{"formula": "amorphous In18Ag14Te68", "xc": "r2SCAN with HSE06's shift", "remark": "a learned potential made the glass", "n at 1550 nm": 4.561}
{"formula": "ZnTe", "case": "F incorporated on the Te sublattice (F_Te)", "xc": "HSE", "E(1−/1+) - E_VBM [eV]": 1.44, "E_CBM - E(1−/1+) [eV]": 0.88}
{"formula": "TiSnPtS6", "sg": "P-31c", "xc": "r2SCAN+rVV10", "formation enthalpy [eV per atom]": -0.82}
{"formula": "La4CuO7", "sg": "C2/m", "case": "+1.6% uniaxial strain along [100]", "xc": "r²SCAN", "N(E) within ~0.4 eV of EF [states/eV per atom]": 0.063, "strain energy Es [meV per atom]": 1.441, "σ_uniaxial (tensile > 0) [GPa]": 2.010}
{"formula": "rhombohedral Pt₃Te₂", "sg": "R32, #155", "xc": "r²SCAN", "volume per atom [Å³/atom]": 21.3}
{"formula": "RbCdF3", "sg": "R-3c", "xc": "r²SCAN", "per-atom electron population of the occupied Rb(4p) states": 6.0, "rubidium 4p band centre (filled states only, valence band top at zero) [eV]": -8.05, "per-atom electron population of the occupied Cd(4d) states": 9.9, "cadmium 4d band centre (filled states only, valence band top at zero) [eV]": -5.19, "per-atom electron population of the occupied F(2p) states": 5.8, "fluorine 2p band centre (filled states only, valence band top at zero) [eV]": -1.97}
{"formula": "orthorhombic EuNaAsS₄", "sg": "Ama2, #40", "xc": "r²SCAN", "square root of the per-axis mean-square displacement (MSD) of Na at 298 K [Å]": 0.226, "square root of the per-axis mean-square displacement (MSD) of Eu at 298 K [Å]": 0.126, "square root of the per-axis mean-square displacement (MSD) of As at 298 K [Å]": 0.101, "square root of the per-axis mean-square displacement (MSD) of S at 298 K [Å]": 0.130}
{"formula": "orthorhombic NbCa₂O₃N", "sg": "Cmc2₁, #36", "case": "T = 300 K", "xc": "r²SCAN", "median MFP of heat-carrying phonons [nm]": 45, "median group speed of heat-conducting phonon modes [km/s]": 3.5, "median phonon scattering time for heat-carrying modes [ps]": 12}
{"formula": "rhombohedral AlVO₂", "sg": "R3̄m, #166", "xc": "GGA-PBEsol", "lowest Γ-point phonon frequency excluding acoustic modes (imaginary reported as negative) [1/cm]": 166.3}
{"formula": "tetragonal RuIn₃(100) with a rhombohedral RbTmO₂(101̄4) overlayer", "xc": "r2SCAN+rVV10", "work of separation W_sep [J/m^2]": 0.82, "d_min (film–substrate) [Å]": 2.17, "interface dipole potential [eV]": -2.45}
{"formula": "tetragonal Na₂Rb₂TeSe", "sg": "P4mm, #99", "xc": "HSE", "computed minimum direct band gap [eV]": 2.81, "computed band gap with SOC [eV]": 2.54, "computed Eg^dir (with SOC) [eV]": 2.57}
{"formula": "RbSc3O5", "sg": "Pnma", "case": "(101) surface", "xc": "r²SCAN", "valence band maximum below the vacuum level [eV]": 4.26}
{"formula": "rhombohedral Gd₄Ca₃O₉", "sg": "R3, #146", "xc": "r²SCAN", "distance between the nearest gadolinium and oxygen atoms [Å]": 2.21, "distance between the nearest calcium and oxygen atoms [Å]": 2.27}
{"formula": "orthorhombic MnLiNaCl₄", "sg": "Imma, #74", "xc": "r2SCAN+U", "spacing between the uppermost valence band and the next one of like spin [eV]": 0.00}
{"formula": "rhombohedral WMg₃O₆", "sg": "R3̄, #148", "xc": "GGA-PBEsol", "formation enthalpy [eV per atom]": -2.58}
{"formula": "orthorhombic Tl₃Se₂S", "sg": "Immm, #71", "xc": "r2SCAN+rVV10", "EFG Vzz (Se) [×10²¹ V/m²]": -12.8, "η of the EFG at Se": 0.03, "EFG Vzz (S) [×10²¹ V/m²]": -6.35, "η of the EFG at S": 0.08, "abs(CQ) for S [MHz]": 10.7, "highest pure quadrupole resonance frequency of sulfur [MHz]": 5.34}